Computed values

Calculations on AgCuHgSiS4 (Pc) (temperature: 300) with r²SCAN yield a lattice thermal conductivity along c at 300 K by the Boltzmann equation in r2SCAN of 0.68 W/(m K).
Calculations on Ca3SnSe4 (R-3m) (temperature: 300) with r²SCAN yield a lattice thermal conductivity along c at 300 K by the Boltzmann equation in r2SCAN of 1.35 W/(m K).